First-principles data

Crystal  Space group  Method  m$_{e}$* at 3° from b [m0]  m$_{e}$* at 17° from the ab-plane normal [m0]  m$_{e}$* at 23° from the (100) plane normal [m0]
C$_{9}$H$_{7}$NaO$_{7}$  P$\bar{1}$  r²SCAN+rVV10  5.1  30  36